DFT results

compound & symmetry & theory & remark & result \\
\hline
BaAlGeF & P4/nmm & r2SCAN + SOC & The undoped crystal's own electrons and holes change the coefficient by 10 μV/K or more up to 10²⁰ per cm³ at 300 K, up to 10²¹ at 600 K and up to 10²¹ at 900 K, and the second set's often at heavier doping and lower temperature too. Those values hang on the overlap, and on giving electrons and holes the same relaxation time. r2SCAN can close a real gap. HSE06 gives these bands no gap & intrinsic σ/τ along the a axis at 300 K 58 ×10¹⁸ per Ω m s; intrinsic σ/τ along the a axis at 600 K 65 ×10¹⁸ per Ω m s; intrinsic σ/τ along the a axis at 900 K 71 ×10¹⁸ per Ω m s \\
HgP$_{2}$ & Pna2$_{1}$ & HSE06 + SOC & - & 900 K conductivity-to-relaxation-time ratio (undoped) 8.7e-05 ×10¹⁸ per Ω m s \\
Ag$_{2}$GeSiTe$_{4}$ & Fmm2 & HSE06 + SOC & - & intrinsic electrical conductivity in the c direction divided by the relaxation time at 300 K 0.00024 ×10¹⁸ per Ω m s; intrinsic electrical conductivity in the c direction divided by the relaxation time at 600 K 0.036 ×10¹⁸ per Ω m s; intrinsic electrical conductivity in the c direction divided by the relaxation time at 900 K 0.24 ×10¹⁸ per Ω m s \\
SbSeI & Pnma & r2SCAN + SOC & The undoped crystal's own electrons and holes change the coefficient by 10 μV/K or more up to 10¹⁸ per cm³ at 900 K, and the second set's often at heavier doping and lower temperature too. Those values hang on the gap, and on giving electrons and holes the same relaxation time. r2SCAN usually makes a gap too narrow. HSE06 gives these bands a gap of 1.81 eV & intrinsic σ/τ along the a axis at 900 K 0.00067 ×10¹⁸ per Ω m s; conductivity-to-relaxation-time ratio (undoped, b direction, 900 K) 0.0039 ×10¹⁸ per Ω m s; intrinsic electrical conductivity in the c direction divided by the relaxation time at 900 K 0.0016 ×10¹⁸ per Ω m s \\
Bi$_{2}$Ge$_{2}$S$_{5}$ & P$\bar{3}$m1 & r2SCAN + SOC & The undoped crystal's own electrons and holes change the coefficient by 10 μV/K or more up to 10¹⁹ per cm³ at 600 K and up to 10²⁰ at 900 K, and the second set's often at heavier doping and lower temperature too. Those values hang on the gap, and on giving electrons and holes the same relaxation time. r2SCAN usually makes a gap too narrow. HSE06 gives these bands a gap of 0.62 eV & intrinsic σ/τ along the a axis at 300 K 0.0012 ×10¹⁸ per Ω m s; intrinsic σ/τ along the a axis at 600 K 0.16 ×10¹⁸ per Ω m s; intrinsic σ/τ along the a axis at 900 K 1.0 ×10¹⁸ per Ω m s; intrinsic electrical conductivity in the c direction divided by the relaxation time at 300 K 0.0010 ×10¹⁸ per Ω m s; intrinsic electrical conductivity in the c direction divided by the relaxation time at 600 K 0.097 ×10¹⁸ per Ω m s; intrinsic electrical conductivity in the c direction divided by the relaxation time at 900 K 0.45 ×10¹⁸ per Ω m s \\
beta-SnSe & - & r2SCAN + SOC & The undoped crystal's own electrons and holes change the coefficient by 10 μV/K or more up to 10¹⁸ per cm³ at 600 K and up to 10¹⁹ at 900 K, and the second set's often at heavier doping and lower temperature too. Those values hang on the gap, and on giving electrons and holes the same relaxation time. r2SCAN usually makes a gap too narrow. HSE06 gives these bands a gap of 0.45 eV & intrinsic electrical conductivity in the c direction divided by the relaxation time at 300 K 0.0085 ×10¹⁸ per Ω m s; intrinsic electrical conductivity in the c direction divided by the relaxation time at 600 K 0.37 ×10¹⁸ per Ω m s; intrinsic electrical conductivity in the c direction divided by the relaxation time at 900 K 1.8 ×10¹⁸ per Ω m s \\
GeTeSe & Immm & r2SCAN + SOC & The undoped crystal's own electrons and holes change the coefficient by 10 μV/K or more up to 10²¹ per cm³ at 300 K, up to 10²¹ at 600 K and up to 10²¹ at 900 K, and the second set's often at heavier doping and lower temperature too. Those values hang on the overlap, and on giving electrons and holes the same relaxation time. r2SCAN can close a real gap & intrinsic σ/τ along the a axis at 300 K 100 ×10¹⁸ per Ω m s; intrinsic σ/τ along the a axis at 600 K 110 ×10¹⁸ per Ω m s; intrinsic σ/τ along the a axis at 900 K 120 ×10¹⁸ per Ω m s; conductivity-to-relaxation-time ratio (undoped, b direction, 300 K) 26 ×10¹⁸ per Ω m s; conductivity-to-relaxation-time ratio (undoped, b direction, 600 K) 29 ×10¹⁸ per Ω m s; conductivity-to-relaxation-time ratio (undoped, b direction, 900 K) 31 ×10¹⁸ per Ω m s \\
HgInPSe & R3m & r2SCAN + SOC & The undoped crystal's own electrons and holes change the coefficient by 10 μV/K or more up to 10¹⁸ per cm³ at 300 K, up to 10¹⁹ at 600 K and up to 10¹⁹ at 900 K, and the second set's often at heavier doping and lower temperature too. Those values, of which some even have their sign reversed, hang on the gap, and on giving electrons and holes the same relaxation time. r2SCAN usually makes a gap too narrow. HSE06 gives these bands a gap of 0.55 eV & 300 K conductivity-to-relaxation-time ratio (undoped) 0.022 ×10¹⁸ per Ω m s; 600 K conductivity-to-relaxation-time ratio (undoped) 0.36 ×10¹⁸ per Ω m s; 900 K conductivity-to-relaxation-time ratio (undoped) 1.1 ×10¹⁸ per Ω m s \\
Cu$_{2}$HgSnTeS$_{3}$ & Cm & r2SCAN + SOC & The undoped crystal's own electrons and holes change the coefficient by 10 μV/K or more up to 10¹⁹ per cm³ at 300 K, up to 10²⁰ at 600 K and up to 10²⁰ at 900 K, and the second set's often at heavier doping and lower temperature too. Those values, of which some even have their sign reversed, hang on the gap, and on giving electrons and holes the same relaxation time. r2SCAN usually makes a gap too narrow. HSE06 gives these bands a gap of 0.51 eV & ratio of electrical conductivity to relaxation time along the highest-conductivity axis at 300 K without doping 0.84 ×10¹⁸ per Ω m s; ratio of electrical conductivity to relaxation time along the highest-conductivity axis at 600 K without doping 2.5 ×10¹⁸ per Ω m s; ratio of electrical conductivity to relaxation time along the highest-conductivity axis at 900 K without doping 5.5 ×10¹⁸ per Ω m s; undoped electrical conductivity over relaxation time along the second principal axis at 300 K 0.69 ×10¹⁸ per Ω m s; undoped electrical conductivity over relaxation time along the second principal axis at 600 K 2.2 ×10¹⁸ per Ω m s; undoped electrical conductivity over relaxation time along the second principal axis at 900 K 4.7 ×10¹⁸ per Ω m s \\
ErBi$_{2}$O$_{4}$Br & P4/mmm & r2SCAN + SOC & - & 900 K conductivity-to-relaxation-time ratio (undoped) 0.00025 ×10¹⁸ per Ω m s \\
HfSeS & P3m1 & r2SCAN + SOC & The undoped crystal's own electrons and holes change the coefficient by 10 μV/K or more up to 10¹⁸ per cm³ at 900 K, and the second set's often at heavier doping and lower temperature too. Those values hang on the gap, and on giving electrons and holes the same relaxation time. r2SCAN usually makes a gap too narrow. HSE06 gives these bands a gap of 1.28 eV & 600 K conductivity-to-relaxation-time ratio (undoped) 0.0018 ×10¹⁸ per Ω m s; 900 K conductivity-to-relaxation-time ratio (undoped) 0.063 ×10¹⁸ per Ω m s \\
CdInPSe & R3m & HSE06 + SOC & - & 900 K conductivity-to-relaxation-time ratio (undoped) 0.0015 ×10¹⁸ per Ω m s \\